Calculated properties

| formula | space group | functional | small-sphere absorption in water over the 400–700 nm range [μm²/μm³] | small-sphere absorption in water over the 700–1350 nm range [μm²/μm³] |
|---|---|---|---|---|
| LiCaGa4 | P-6m2 | r²SCAN | 11 | 4.7 |
| Ca2Ni3Ga2 | C2/m | r²SCAN | 23 | 6.1 |
| Sr2LaRh9 | R-3m | r²SCAN | 14 | 3.7 |
| Ag5Al7 | Pm | r²SCAN | 9.3 | 2.0 |
| NbPdGa | I4mm | r²SCAN | 12 | 4.4 |
| SnSe3 | P21/m | r2SCAN+rVV10 | 20 | 5.8 |
| Pd5Te | C2/m | r²SCAN | 19 | 4.7 |
| NiRh2InC | P4/mmm | r²SCAN | 17 | 5.7 |
| Sb16S3 | R-3m | r2SCAN+rVV10 | 7.8 | 2.5 |
| Zr2CS | R3m | r²SCAN | 16 | 5.6 |
| BaMgPtAl | R3m | r²SCAN | 32 | 5.7 |
| Ag5Al2 | Immm | r²SCAN | 13 | 2.7 |